Simulation summary

- MgZn$_2$O$_3$ in #119: GLLB-SC electron effective mass 0.32 m₀
- MoSTe in #160, two-dimensional (2D) nanosheet, 4-layer stack: r2SCAN+D3(BJ) cleaving energy 0.69 J m-2